Computed values

[r2SCAN meta-GGA] HfTaFe4 [P-3m1]: unit cell volume (12 atoms) = 168.1 Å³
[MACE-MPA-0 (machine-learned potential)] GaAl4N3As2 [R3m]: conventional cell volume (hexagonal axes) = 457.4 Å³, number of atoms in the cell = 30
[r2SCAN meta-GGA] Cs2SmSc2SbO8 [P-1]: unit cell volume (Z = 1) = 261.9 Å³
[DFT (PBEsol)] Fe3As [P63/mmc]: volume of the unit cell (Z = 2) = 91.45 Å³
[OFR2] RuGa2 [Fddd]: unit cell volume (24 atoms) = 333.6 Å³
[MACE-MPA-0+D3(BJ) (machine-learned potential)] Zr2N2ClI [Pmm2]: volume of the unit cell = 133.7 Å³, number of formula units Z = 1
[r2SCAN meta-GGA] InCuAl2O4 [P-6m2]: unit cell volume = 86.61 Å³, number of formula units Z = 1
[r2SCAN meta-GGA] CrTiN2 [R-3m]: conventional cell volume (hexagonal axes) = 110.0 Å³, number of atoms in the cell = 12
[r2SCAN+U] CrPaTiO6 [P-31c]: cell volume V = 208.3 Å³, number of atoms in the cell = 18, volume per atom = 11.57 Å³
[DFT (PBE)] RhIrO4 [Cmmm]: unit-cell volume (12 atoms) = 129.8 Å³
[r2SCAN+rVV10] Na3CrO3F3 [P1]: volume of the unit cell (10 atoms) = 120.5 Å³
[HSE06 hybrid DFT] KNaO6At2 [R3]: cell volume V (hexagonal axes) = 491.8 Å³, number of atoms in the cell = 30
[PET-OMat-S (machine-learned potential)] Hg2Re2O7 [Fd-3m]: unit cell volume = 1153 Å³, number of formula units Z = 8, volume per atom = 13.11 Å³
[r2SCAN+D4] GeTe2 [P6_3/mmc]: unit-cell volume = 191.1 Å³, number of formula units Z = 2
[GFN1-xTB (tight binding)] GaAl3BAs5 [R3m]: unit cell volume (hexagonal axes) = 612.3 Å³, number of atoms in the cell = 30
[r2SCAN+D3(BJ)] As3Se2 [C2/m] (remark: doubtful: the cells may differ in a second way, such as a distortion that only some of them made, so their differences needn't come from the stated change): cell volume V (10 atoms) = 218.9 Å³, volume per atom = 21.89 Å³
[r2SCAN+rVV10] SnO2 [Pbcn]: unit cell volume (24 atoms) = 284.9 Å³, volume per atom = 11.87 Å³
[SevenNet-l3i5 (machine-learned potential)] Sn2C3Si3 [P3m1] (remark: doubtful: it relaxed to a cell whose proportions differ from the given one's by over 8%): unit cell volume (Z = 1) = 119.2 Å³
[PBE0] Ba3MgTa2O9 [P-3m1]: unit cell volume (15 atoms) = 204.8 Å³
[MACE-MPA-0 (machine-learned potential)] In3P2Sb [I-4m2]: cell volume = 354.7 Å³, number of formula units Z = 2
[r2SCAN meta-GGA] BaRhGa6 [P4/mmm]: volume of the unit cell (8 atoms) = 159.0 Å³
[r2SCAN meta-GGA] BaCm2Si2S8 [Cc]: volume of the conventional unit cell (52 atoms) = 1280 Å³
[HSE06 hybrid DFT] Ti2TaMoC3 [P-1]: conventional cell volume = 162.1 Å³, number of atoms in the cell = 14, volume per atom = 11.58 Å³
[HSE06 hybrid DFT] IrGe [C2/m]: volume of the conventional unit cell (Z = 8) = 253.5 Å³